DFT results

Within r²SCAN+rVV10, glassy 46.2ZnO-38.2SnO2-15.6Ga2O3 (mol%) (remark: a learned potential made the glass) is found to have a ρ of 5.969 g/cc, a Young modulus of 108.093 GPa, a mean cationic coordination number ⟨CN⟩ of 4.912, a bond length (mean) of 2.000 angstrom and a ΔE_form of -1.755 eV per atom. Within r2SCAN, Hf6Co5Ni (Immm) is found to have a plasma energy ħω_p of 3.64 eV, an rms electron group velocity at EF of 3.95 ×10⁵ m/s, a ρ0 × λ of 16.0 ×10⁻¹⁶ Ω m², a minimum plasma frequency of 3.31 eV, a plasma frequency along the direction where it is highest of 4.03 eV and a ρλ product along the best axis of 13.0 ×10⁻¹⁶ Ω m². ordered Ta0.625Nb0.375 (P4/mmm) was studied in r2SCAN, where its density of states at the Fermi level with spin-orbit coupling equals 1.33 per eV per atom and its SOC-corrected cohesive energy equals 7.08 eV per atom. Sc3MgIr4 (R-3m) was studied in r2SCAN, where its mean Bader effective charge QB of Sc equals 1.62 e, its mean Bader effective charge QB of Mg equals 1.62 e and its mean Bader effective charge QB of Ir equals -1.62 e. Within GFN1-xTB (tight binding), ordered GaP0.8Sb0.2 (Imm2) ((100) plane strained biaxially by +0.5%) (remark: without LO-TO splitting) is found to have a maximum zone-center phonon frequency (no LO-TO splitting) of 332 cm⁻¹. SD-Li2PO2N (300 K) was studied in r2SCAN, where its median mean free path of heat-carrying phonons equals 56 nm, its median group velocity of heat-carrying phonons equals 4.4 km/s and its median τph (heat carriers) equals 12 ps. Within r²SCAN with HSE06 band edges, V4As3/ZnO(10-10) (remark: this method failed its lab check) is found to have an n-SBH of 0.08 eV and a p-SBH of 2.42 eV. Pd3Mg7 (Im-3m) was studied in PET-OMat-S (machine-learned potential), where its E_form equals -0.42 eV per atom. Within r2SCAN, the Y-Au-Al compound Y4AuAl12 (Im-3m) is found to have a volume-normalised absorption cross-section of a small spherical particle in water over 400–700 nm of 11 μm²/μm³ and a volume-normalised absorption cross-section of a small spherical particle in water over 700–1350 nm of 4.2 μm²/μm³. Hg6S2SeTe3 (Pmmm) was studied in r²SCAN+rVV10, where its density of states within about 0.4 eV of the Fermi energy equals 0.409 states/eV per atom. Within HSE06, lithium strontium tin oxide (Li2SrSnO4) (I-42m) is found to have a computed minimum direct band gap of 4.52 eV. Within r2SCAN, a disordered solid solution of (Al0.75As0.25)2O3 (R-3c) (remark: The cell didn't keep the structure that is given, since its atoms moved up to 2.2 Å from their sites, so its values are those of a distorted form) is found to have a ⟨Al–O⟩ bond length of 1.86 angstrom and a ⟨As–O⟩ bond length of 1.87 angstrom. Within r²SCAN+rVV10, rubidium calcium magnesium chloride (Rb3Ca2MgCl9) (P-3m1) is found to have a mean Bader effective charge QB of Rb of 0.89 e, a mean Bader effective charge QB of Ca of 1.58 e, a mean Bader effective charge QB of Mg of 1.75 e and a mean Bader effective charge QB of Cl of -0.84 e. the Mo-Pd-Au compound MoPd2Au2 (P-3m1) was studied in HSE06, where its computed energy band gap equals 0.00 eV. Sr6N2Te3 (R-3c) was studied in r²SCAN+rVV10, where its electron DOS effective mass equals 0.47 m_e, its conduction-band effective DOS at room temperature equals 8.1e+18 cm^-3, its CB1–CB2 separation equals 0.09 eV, its effective mass (holes) equals 0.83 m_e, its valence-band density-of-states effective mass equals 0.90 m_e and its NV (300 K) equals 2.1e+19 cm^-3. Within r2SCAN, CaCuScTe2Se (Cmcm) is found to have a frequency of the strongest IR mode of 153 cm⁻¹, an intensity of the strongest IR band of 498 km/mol, a total IR intensity of 2375 km/mol and a max. polar LO freq. of 254 cm⁻¹. Within r2SCAN, titanium iron cobalt antimonide (Ti2FeCo2Sb3) (Cm) is found to have a mass density of 7.38 g/cc and an energy of cohesion of 4.23 eV per atom. Within WC, the Y-Pd-Au compound YPdAu4 (F-43m) is found to have an E_form of -0.46 eV per atom. Within r2SCAN, calcium lanthanum silver antimonide (CaLaAgSb2) (Cmc21) is found to have a bulk modulus B0 of 46 GPa. Rb2AlTe3O12 (R-3m) was studied in HSE06, where its computed energy band gap equals 0.33 eV. Within r2SCAN, ordered SrGa0.5Al1.5 (Pmm2) is found to have a worst-axis resistivity scaling figure of merit ρ0 × λ of 34.9 ×10⁻¹⁶ Ω m². Within r²SCAN+rVV10, Ba2Ta2S7 (C2/m) is found to have a band-gap shift per unit pressure of -173 meV/GPa, a computed band gap volume deformation potential of 2.60 eV, a computed rate of change of the minimum vertical gap with the natural logarithm of volume of 2.61 eV and a bulk modulus under hydrostatic loading of 15.1 GPa. Within r2SCAN, manganese nickel germanide (MnNi5Ge) (P4/mmm) is found to have a density of electronic states at εF of 0.69 per eV per atom. Within HSE06 with spin–orbit coupling, copper mercury gallium selenide (CuHg2GaSe4) (I-4) is found to have a hole effective mass along the heaviest direction of 0.68 m_e, a valence-band density-of-states effective mass of 0.95 m_e and a NV (300 K) of 2.3e+19 cm^-3. the Zr-Ni-Bi compound ZrNiBi (F-43m) was studied in PBEsol with spin–orbit coupling, where its bulk resistivity at room temperature equals 55.0 μΩ cm. K3Ce3HfSe8 (R-3m) was studied in r²SCAN+rVV10, where its n(Se 4p) per atom summed over filled states equals 4.8 and its VBM-referenced center of mass of the occupied Se 4p partial DOS equals -2.81 eV. The (10-10) surface of strontium platinum arsenide (SrPtAs) (P63/mmc) (terminated by half a layer of Sr, with PtAs beneath) was studied in r2SCAN, where its workfunction equals 2.44 eV. Within HSE06, TaSnSSe3 (P3m1) (remark: doubtful: it includes the strain energy of another functional's geometry) is found to have an E_form of -0.46 eV per atom. Within r²SCAN+rVV10, magnesium gallium telluride (MgGa2Te4) (I-4) (600 K) is found to have an upper cut-off frequency enclosing 50% of the integrated spectral thermal conductivity κ(ω) of 30 cm⁻¹ and an upper cut-off frequency enclosing 90% of the integrated spectral thermal conductivity κ(ω) of 69 cm⁻¹. the Y-Rh-Ir compound Y5Rh4Ir (P4/mmm) was studied in r2SCAN, where its E_form equals -0.87 eV per atom. Within r2SCAN, ordered Zr1.5Ti0.5Ni (Fd-3m) is found to have a shear modulus of 30 GPa and a Young modulus of 84 GPa. Within r2SCAN, CdZn2SeTe2 (P2) (+2.4% strain along the [010] axis, no transverse cell relaxation) is found to have a wavenumber of the lowest-lying optical phonon at the Brillouin zone centre (negative if imaginary) of 29.38 cm⁻¹.